Computed values

[r²SCAN+U] MnTaO4 in P2/c: effective mass of electrons at an angle of 13° to [10−1] = 1.1 m₀, effective mass of electrons at an angle of 17° to [101] = 2.2 m₀, me*[010] = 2.5 m₀